Computed values

Pd-Au-Ag-In compound PdAuAgIn (#216) by MACE-MPA-0 (machine-learned potential) → unit cell volume 289.0 Å³, number of formula units Z 4
copper cobalt aluminum oxide Cu4Co3AlO8 (#166) by r2SCAN+U → unit cell volume (hexagonal axes) 473.8 Å³, number of formula units Z 3
Zn-Al compound Zn3Al (#12) by GGA-PBEsol → unit cell volume (Z = 2) 118.4 Å³
GaAlPSb (#156) by GGA-PBE → unit cell volume 101.7 Å³, number of formula units Z 1
SnGeSe3 (P-31m) by r2SCAN+rVV10 → unit cell volume (10 atoms) 259.7 Å³
Ca-Cu-Sn compound CaCu2Sn2 (#12) by BLYP → unit cell volume (10 atoms) 232.1 Å³
Ti11Co4In9 (Cmmm) by r²SCAN → unit cell volume 825.6 Å³, number of atoms in the cell 48
zincblende boron phosphide (#216) by PBE+D3(BJ) → unit cell volume 93.45 Å³, number of atoms in the cell 8
iron technetium iodide Fe2TcI8 (#12) by r2SCAN+U+rVV10 → unit cell volume 818.0 Å³, number of formula units Z 2
Sn4Ge2S3Te3 (#10) by SevenNet-l3i5 (machine-learned potential) → unit cell volume 331.1 Å³, number of formula units Z 1, volume per atom 27.59 Å³
thallium thorium fluoride Tl3ThF7 (#63) by r²SCAN → unit cell volume 1570 Å³, number of formula units Z 8, volume per atom 17.84 Å³
In3AlN3Sb (Cm) by PET-OMat-S (machine-learned potential) → unit cell volume 291.9 Å³, number of atoms in the cell 16